r2SCAN predicts that Ca8La (space group I4/mmm) has an electrons outside the atoms per formula unit of 0.36.
r2SCAN predicts that Y₆CO₂N₂ (space group C2/m) has an electrons outside the atoms per formula unit of 0.66.
r2SCAN predicts that LaScAl (space group P4/nmm) has an electrons outside the atoms per formula unit of 0.05.
r2SCAN gives HfZr (space group P6̄m2) an electrons outside the atoms per formula unit of 0.04.
r2SCAN predicts that Y₁₂Co₆Pt (space group Im3̄) has an electrons outside the atoms per formula unit of 1.42.